Computed values

CsCl-type cesium bromide, neutral bromine vacancy, q = 0, unpaired electrons: 1
functional: CCSD(T) embedded in RPA+
remark: this method missed its lab check
formation energy relative to ½ Br2(g): 4.77 eV